Within HSE06 with r2SCAN's spin-orbit shift, ZrSSe on In2Se3-up is found to have a calculated band gap E$_g$ of In$_2$Se$_3$-up of 1.504 eV and a calculated band gap E$_g$ of ZrSSe of 1.376 eV.
monolayer tin monosulfide stacked on monolayer platinum disulfide was studied in HSE06 with r2SCAN's spin-orbit shift, where its calculated band gap E$_g$ of PtS$_2$ equals 2.621 eV and its calculated band gap E$_g$ of SnS equals 2.126 eV.
Within HSE06 with r2SCAN's spin-orbit shift, HfNCl on PtTeSe is found to have a calculated band gap E$_g$ of PtTeSe of 1.13 eV and a calculated band gap E$_g$ of HfNCl of 3.37 eV.
Within HSE06 with r2SCAN's spin-orbit shift, monolayer bismuth tellurobromide stacked on monolayer antimony telluride (remark: unreliable, as it has next to no gap) is found to have a calculated band gap E$_g$ of Sb$_2$Te$_3$ of 0.718 eV.